Calculated properties

[r2SCAN+rVV10] orthorhombic Ca3SbP (Pnma), temperature: 300 K: a-axis lattice thermal conductivity of a single 100 nm grain = 1.1 W/m-K, b-axis κph within one 100 nm crystallite = 1.3 W/m-K, c-axis κph within one 100 nm crystallite = 1.1 W/m-K
[r2SCAN+rVV10] orthorhombic AlScAg2Se4 (Pmn2_1), temperature: 300 K: a-axis lattice thermal conductivity of a single 100 nm grain = 0.46 W/m-K, b-axis κph within one 100 nm crystallite = 0.26 W/m-K, c-axis κph within one 100 nm crystallite = 0.38 W/m-K
[r2SCAN] rhombohedral copper trifluoride (CuF3) (R-3c), temperature: 300 K: a-axis lattice thermal conductivity of a single 100 nm grain = 9.1 W/m-K, b-axis κph within one 100 nm crystallite = 9.1 W/m-K, c-axis κph within one 100 nm crystallite = 14 W/m-K
[r2SCAN] orthorhombic molybdenum digermanide (MoGe2) (Pnma), temperature: 300 K (remark: metallic, and in good metals electrons carry most of the heat; the lattice part leaves out scattering by electrons, so may be too high): a-axis lattice thermal conductivity of a single 100 nm grain = 9.9 W/m-K, b-axis κph within one 100 nm crystallite = 11 W/m-K, c-axis κph within one 100 nm crystallite = 8.9 W/m-K
[r2SCAN+U] triclinic Cr3Ca2O8 (P-1), temperature: 300 K: a-axis lattice thermal conductivity of a single 100 nm grain = 7.3 W/m-K, b-axis κph within one 100 nm crystallite = 6.9 W/m-K, c-axis κph within one 100 nm crystallite = 5.4 W/m-K
[r2SCAN] monoclinic GaNaGe2O6 (C2/c), temperature: 300 K: a-axis lattice thermal conductivity of a single 100 nm grain = 2.3 W/m-K, b-axis κph within one 100 nm crystallite = 2.6 W/m-K, c-axis κph within one 100 nm crystallite = 3.8 W/m-K
[r2SCAN+U] perovskite lutetium chromite, temperature: 600 K: a-axis lattice thermal conductivity of a single 100 nm grain = 3.0 W/m-K, b-axis κph within one 100 nm crystallite = 2.7 W/m-K, c-axis κph within one 100 nm crystallite = 2.8 W/m-K
[r2SCAN] trigonal AuAgF6 (P312), temperature: 300 K: a-axis lattice thermal conductivity of a single 100 nm grain = 0.91 W/m-K, b-axis κph within one 100 nm crystallite = 0.91 W/m-K, c-axis κph within one 100 nm crystallite = 1.8 W/m-K
[r2SCAN+U] orthorhombic Cr2BaO4 (Pmmn), temperature: 300 K: a-axis lattice thermal conductivity of a single 100 nm grain = 14 W/m-K, b-axis κph within one 100 nm crystallite = 4.0 W/m-K, c-axis κph within one 100 nm crystallite = 15 W/m-K
[r2SCAN+rVV10] monoclinic ScSbS3 (P2_1/m), temperature: 600 K: a-axis lattice thermal conductivity of a single 100 nm grain = 1.9 W/m-K, b-axis κph within one 100 nm crystallite = 3.3 W/m-K, c-axis κph within one 100 nm crystallite = 0.46 W/m-K
[r2SCAN+rVV10] orthorhombic VBa3S5 (Pnma), temperature: 300 K: a-axis lattice thermal conductivity of a single 100 nm grain = 0.67 W/m-K, b-axis κph within one 100 nm crystallite = 0.77 W/m-K, c-axis κph within one 100 nm crystallite = 0.79 W/m-K
[r2SCAN+rVV10] tetragonal SnGa4Sb2Se (I-42m), temperature: 300 K: a-axis lattice thermal conductivity of a single 100 nm grain = 5.3 W/m-K, b-axis κph within one 100 nm crystallite = 5.3 W/m-K, c-axis κph within one 100 nm crystallite = 4.0 W/m-K
[r2SCAN] HfNF (P21/c), at 300 K: a-axis lattice thermal conductivity of a single 100 nm grain = 2.5 W/m-K, b-axis κph within one 100 nm crystallite = 5.7 W/m-K, c-axis κph within one 100 nm crystallite = 6.9 W/m-K
[r2SCAN] monoclinic Zr2NiS4 (Cm), temperature: 300 K: a-axis lattice thermal conductivity of a single 100 nm grain = 3.2 W/m-K, b-axis κph within one 100 nm crystallite = 7.0 W/m-K, c-axis κph within one 100 nm crystallite = 5.0 W/m-K
[r2SCAN] monoclinic RhSr2F7 (P2_1/c), temperature: 300 K: a-axis lattice thermal conductivity of a single 100 nm grain = 1.1 W/m-K, b-axis κph within one 100 nm crystallite = 1.1 W/m-K, c-axis κph within one 100 nm crystallite = 1.1 W/m-K
[r2SCAN+U] triclinic Ga3FeLa4O12 (P-1), temperature: 300 K: a-axis lattice thermal conductivity of a single 100 nm grain = 3.3 W/m-K, b-axis κph within one 100 nm crystallite = 3.1 W/m-K, c-axis κph within one 100 nm crystallite = 2.9 W/m-K
[r2SCAN] triclinic MoYbO4Cl (P-1), temperature: 600 K: a-axis lattice thermal conductivity of a single 100 nm grain = 1.2 W/m-K, b-axis κph within one 100 nm crystallite = 1.3 W/m-K, c-axis κph within one 100 nm crystallite = 1.2 W/m-K
[r2SCAN] tetragonal AlCaGeF (P4/nmm), temperature: 600 K: a-axis lattice thermal conductivity of a single 100 nm grain = 2.9 W/m-K, b-axis κph within one 100 nm crystallite = 2.9 W/m-K, c-axis κph within one 100 nm crystallite = 0.99 W/m-K
[r2SCAN+U] tetragonal RhFeMgO4 (P4_122), temperature: 600 K: a-axis lattice thermal conductivity of a single 100 nm grain = 6.0 W/m-K, b-axis κph within one 100 nm crystallite = 6.0 W/m-K, c-axis κph within one 100 nm crystallite = 6.6 W/m-K
[r2SCAN] trigonal Zn2SrP2 (P-3m1), temperature: 300 K: a-axis lattice thermal conductivity of a single 100 nm grain = 5.6 W/m-K, b-axis κph within one 100 nm crystallite = 5.6 W/m-K, c-axis κph within one 100 nm crystallite = 3.4 W/m-K
[r2SCAN+rVV10] tetragonal SnGa2CdAs4 (I-42m), temperature: 300 K: a-axis lattice thermal conductivity of a single 100 nm grain = 5.3 W/m-K, b-axis κph within one 100 nm crystallite = 5.3 W/m-K, c-axis κph within one 100 nm crystallite = 4.0 W/m-K
[r2SCAN] rhombohedral IrMnS3 (R-3), temperature: 300 K (remark: metallic, and in good metals electrons carry most of the heat; the lattice part leaves out scattering by electrons, so may be too high): a-axis lattice thermal conductivity of a single 100 nm grain = 4.2 W/m-K, b-axis κph within one 100 nm crystallite = 4.2 W/m-K, c-axis κph within one 100 nm crystallite = 2.5 W/m-K
[r2SCAN+rVV10] monoclinic NdKSiS4 (P2_1), temperature: 300 K: a-axis lattice thermal conductivity of a single 100 nm grain = 0.90 W/m-K, b-axis κph within one 100 nm crystallite = 1.0 W/m-K, c-axis κph within one 100 nm crystallite = 0.55 W/m-K
[r2SCAN+rVV10] tetragonal In2SiTe (I-42d), temperature: 600 K: a-axis lattice thermal conductivity of a single 100 nm grain = 1.8 W/m-K, b-axis κph within one 100 nm crystallite = 1.8 W/m-K, c-axis κph within one 100 nm crystallite = 1.4 W/m-K